Within Boltzmann equation in PET-MAD, on a structure that the potential relaxed and DFT didn't, Ca2SnO4 (P-62m) (temperature: 300) is found to have a coherence (tunnelling) conductivity normalised to total κL at 300 K (BTE, MLIP force constants) of 17.02 %, a 4ph share of the total scattering rate of heat-carrying phonons at 300 K (phonon BTE with an ML potential) of 11.7 %, a thermal-conductivity-weighted median phonon mean free path at 300 K from the BTE with a machine-learning interatomic potential of 9.0 nm, a 300 K lattice thermal conductivity (LTC) along a from the Peierls–Boltzmann equation using a machine-learned potential of 2.33 W/(m·K), a b-axis lattice thermal conductivity at 300 K (machine-learned interatomic potential, phonon BTE) of 2.33 W/(m·K) and a c-axis lattice thermal conductivity at 300 K from the Boltzmann transport equation with a machine-learned potential of 7.30 W/(m·K).

Hf 4f core-level photoemission in Hf2S (P6_3/mmc, hexagonal) (reference: hafnium, in space group 194) was studied in DFT (r2SCAN), where its binding energy relative to the Fermi level equals 14.74 eV, its XPS chemical shift equals 0.54 eV, its initial-state term of the binding energy shift ΔEB equals 0.53 eV and its final-state contribution to the core-level shift equals 0.01 eV.

Mg30FeAlO32 (P4/mmm, tetragonal) was studied in r2SCAN+U shifted to the HSE06 gap, where its computed onset energy in excess of the band gap Eg equals 3.21 eV, its E_onset (direct absorption, α = 10/μm) equals 6.16 eV, its direct optical absorption coefficient α at λ = 589 nm equals 0.00 per μm and its ideal solar cell efficiency for a 0.5 μm thick absorber with direct absorption only equals 0.2 %.

CsLi7(P2O7)2 (P-1, triclinic) was studied in r2SCAN + SOC, where its VB spin splitting equals 0.00 meV, its coefficient α of the SOC-induced valence-band spin splitting equals 0.00 eV Å, its spin-orbit-induced spin splitting in the conduction band equals 0.00 meV and its k-linear conduction-band spin-splitting coefficient equals 0.00 eV Å.